crystal, space group, case, functional, remark, calculated largest E_g near the Fermi energy [eV]
ZnC₄H₄O₄, No. 5, "N dopant on a C site (3-fold site), substitution level 1/16", PBEsol+D3, doubtful, 2.598